Compound; Space group; System; Theory; Remark; Result
Dy2OS2; Pnma; S vacancy, site 4c at 0.4 0.25 0.01; r2SCAN with HSE06 band edges; "further charges may be stable; 4f levels left out"; "(+2/+1) defect level above the top of the valence band 2.02 eV; (+2/+1) defect level below the bottom of the conduction band 1.11 eV; (+1/0) defect level above the top of the valence band 2.74 eV; (+1/0) defect level below the bottom of the conduction band 0.39 eV"
Mg4Se3S; Pmn2_1; V_Se center, Wyck. 2a, frac. coords. 0 0.16 0.62; r2SCAN+rVV10 with HSE06 band edges; further charges may be stable; "(+2/0) defect level above the top of the valence band 2.15 eV; (+2/0) defect level below the bottom of the conduction band 1.71 eV"
KNbS2; P6_3/mmc; H_i center; DD-RSH-CAM; further charges may be stable; "(+1/-1) defect level above the top of the valence band 0.95 eV; (+1/-1) defect level below the bottom of the conduction band 0.41 eV"
ullmannite-type IrSbSe; -; Br_Se center; HSE06; further charges may be stable; "(+1/0) defect level above the top of the valence band 1.87 eV; (+1/0) defect level below the bottom of the conduction band 0.04 eV"
La2Ag2O2TeSe; P4mm; O vacancy; r2SCAN with HSE06 band edges; further charges may be stable; "(+2/+1) defect level above the top of the valence band 0.85 eV; (+2/+1) defect level below the bottom of the conduction band 1.20 eV; (+1/0) defect level above the top of the valence band 1.80 eV; (+1/0) defect level below the bottom of the conduction band 0.24 eV"
Ba3Al3As5; R-3c; interstitial Al; HSE06; -; "(+3/+2) defect level above the top of the valence band 0.53 eV; (+3/+2) defect level below the bottom of the conduction band 1.42 eV; (+2/+1) defect level above the top of the valence band 0.55 eV; (+2/+1) defect level below the bottom of the conduction band 1.40 eV; (+1/0) defect level above the top of the valence band 1.43 eV; (+1/0) defect level below the bottom of the conduction band 0.52 eV"
AuCl; I4_1/amd; O_Cl center; HSE06; -; "(0/-1) defect level above the top of the valence band 0.95 eV; (0/-1) defect level below the bottom of the conduction band 1.20 eV"
La4SiO8; Pnma; Zr_La center, direct coordinates 0.01 0.25 0.01, Wyckoff symbol 4c; HSE06; -; "(+1/0) defect level above the top of the valence band 4.81 eV; (+1/0) defect level below the bottom of the conduction band 0.89 eV; (0/-1) defect level above the top of the valence band 4.96 eV; (0/-1) defect level below the bottom of the conduction band 0.74 eV; (-1/-2) defect level above the top of the valence band 5.35 eV; (-1/-2) defect level below the bottom of the conduction band 0.35 eV"
Zn3TeS2; Cc; Te_Zn center, Wyck. 4a, frac. coords. 0.04 0.4 0.03; r2SCAN with HSE06 band edges; -; "(+2/+1) defect level above the top of the valence band 0.48 eV; (+2/+1) defect level below the bottom of the conduction band 2.10 eV; (+1/0) defect level above the top of the valence band 1.05 eV; (+1/0) defect level below the bottom of the conduction band 1.53 eV; (0/-1) defect level above the top of the valence band 1.66 eV; (0/-1) defect level below the bottom of the conduction band 0.92 eV"
KB21H18; C2; V_H center, direct coordinates 0.24 0.78 0.23, Wyckoff symbol 4c; r2SCAN with HSE06 band edges; -; "(+1/0) defect level above the top of the valence band 2.92 eV; (+1/0) defect level below the bottom of the conduction band 2.50 eV; (0/-1) defect level above the top of the valence band 4.06 eV; (0/-1) defect level below the bottom of the conduction band 1.37 eV"
Cd3ZnS4; P-43m; Pr_Cd center; HSE06; 4f levels left out; "(+1/0) defect level above the top of the valence band 2.30 eV; (+1/0) defect level below the bottom of the conduction band 0.03 eV"
MgBeSe2; I-42d; Be_i center; r2SCAN with HSE06 band edges; -; "(+2/0) defect level above the top of the valence band 2.50 eV; (+2/0) defect level below the bottom of the conduction band 1.14 eV"
Cu2BeSnSe4; I-4; Al_Be center; r2SCAN with HSE06 band edges; -; "(+1/0) defect level above the top of the valence band 1.19 eV; (+1/0) defect level below the bottom of the conduction band 0.01 eV"
Ga2AlN3; Imm2; Si_Ga center; r2SCAN with HSE06 band edges; -; "(+1/0) defect level above the top of the valence band 3.73 eV; (+1/0) defect level below the bottom of the conduction band 0.04 eV"
MoSeS; P-3m1; V_Mo center; r2SCAN+rVV10 with HSE06 band edges; further charges may be stable; "(-2/-3) defect level above the top of the valence band 1.16 eV; (-2/-3) defect level below the bottom of the conduction band 0.13 eV"
alpha-quartz SiO2; -; Al_Si–Al_Si center; PBE0; -; (-1/-2) defect level above the top of the valence band 3.78 eV
CuAu-type InGaAs2; -; Sn_In–V_As center, ordered alloy; HSE06; -; "(+2/0) defect level above the top of the valence band 0.55 eV; (+2/0) defect level below the bottom of the conduction band 0.08 eV"
BaLaAuTeSe2; Cmcm; V_Te center; HSE06; further charges may be stable; "(+2/0) defect level above the top of the valence band 0.32 eV; (+2/0) defect level below the bottom of the conduction band 1.44 eV"
orthorhombic LiInSe2; -; Ni_Li center; HSE06; -; "(+1/0) defect level above the top of the valence band 1.48 eV; (+1/0) defect level below the bottom of the conduction band 1.17 eV"
C-type Sc2O3; -; V_Sc center; r²SCAN; -; (0/-3) defect level above the top of the valence band 0.96 eV
GeSiS3; P21/c; P on Si's site; r2SCAN+rVV10 with HSE06 band edges; -; "(+1/-1) defect level above the top of the valence band 1.60 eV; (+1/-1) defect level below the bottom of the conduction band 1.30 eV"
Cd4TeSeS2; I-42m; H_i center; HSE06; -; "(+1/0) defect level above the top of the valence band 1.57 eV; (+1/0) defect level below the bottom of the conduction band 0.02 eV"
BN; F-43m; S_N–H_i center; HSE06; S_N–H_i(+2) is lower with its parts further apart; "(+2/0) defect level above the top of the valence band 2.53 eV; (+2/0) defect level below the bottom of the conduction band 3.26 eV"
α-Mg2V2O7; -; vanadium self-interstitial; r2SCAN with HSE06 band edges; -; "(+4/+3) defect level above the top of the valence band 1.19 eV; (+4/+3) defect level below the bottom of the conduction band 3.59 eV; (+2/+1) defect level above the top of the valence band 2.76 eV; (+2/+1) defect level below the bottom of the conduction band 2.02 eV"